PbGe7 in Pmm2; DFT (r2SCAN); unit cell volume: 199.0 Å³; number of atoms in the cell: 8
Rh3RuZr2Hf2 in P1; MACE-MPA-0 (machine-learned potential); unit cell volume: 287.8 Å³; number of atoms in the cell: 16
AgPd5 in P4/mmm; DFT-PBEsol; unit-cell volume (Z = 1): 89.18 Å³; volume per atom: 14.86 Å³
Zn5S4Se in R3m; DFT-PBEsol; cell volume (hexagonal axes): 594.6 Å³; number of formula units Z: 3
Co2B in I4/mcm; DFT-PBEsol; unit-cell volume: 100.6 Å³; number of atoms in the cell: 12; volume per atom: 8.382 Å³
TmPr3O6 in R-3; DFT (r2SCAN); unit-cell volume (hexagonal axes, 60 atoms): 1006 Å³
ordered MgTe0.2Se0.8 in Immm; hybrid DFT (HSE06); unit-cell volume (20 atoms): 429.0 Å³
Pd6Cd2H in Fm-3m; DFT (r2SCAN); cell volume V: 517.0 Å³; number of formula units Z: 4
L10 PdMn; DFT (r2SCAN); volume of the unit cell (2 atoms): 29.80 Å³; volume per atom: 14.90 Å³
Sc2GaN3 in Imm2; hybrid DFT (HSE06); volume of the conventional unit cell: 161.1 Å³; number of atoms in the cell: 12
WN in P63mc; PET-OMAD-S (machine-learned potential); cell volume V: 46.02 Å³; number of atoms in the cell: 4
SnRhZrLi in F-43m; r2SCAN+rVV10; conventional cell volume: 264.8 Å³; number of atoms in the cell: 16
ordered In0.5Al0.5P in R3m; DFT (LDA); cell volume (hexagonal axes): 535.5 Å³; number of atoms in the cell: 24
Zn2STe in P-4m2; Stillinger-Weber (force field); cell volume: 96.92 Å³; number of formula units Z: 1
HfTiO4 in C2/m; DFT-PBE; volume of the unit cell: 314.7 Å³; number of atoms in the cell: 24
HfSc2Zn3 in P4/mmm; DFT (r2SCAN); volume of the unit cell (Z = 1): 109.0 Å³
Pb3Si5 in Pmm2; DFT (r2SCAN); unit-cell volume: 214.0 Å³; number of atoms in the cell: 8
Pt2PdBa6Te in C2/m; r2SCAN+rVV10; cell volume: 871.4 Å³; number of formula units Z: 2
Pb2GaSbO6 in Fm-3m; DFT (r2SCAN); unit-cell volume (40 atoms): 498.0 Å³
CaCd2AsBi in P3m1; DFT-PBEsol; cell volume V: 132.3 Å³; number of atoms in the cell: 5
SnCaTeO6 in P312; optPBE-vdW; volume of the conventional unit cell: 125.3 Å³; number of atoms in the cell: 9
InS in R3m; PET-OMat-S+D3(BJ) (machine-learned potential); unit-cell volume (hexagonal axes, Z = 6): 313.9 Å³
LiK3GeO4 in Pbca; DFT (r2SCAN); volume of the unit cell: 1172 Å³; number of formula units Z: 8
AlO in Imm2; LAK; conventional cell volume: 117.4 Å³; number of atoms in the cell: 8; volume per atom: 14.68 Å³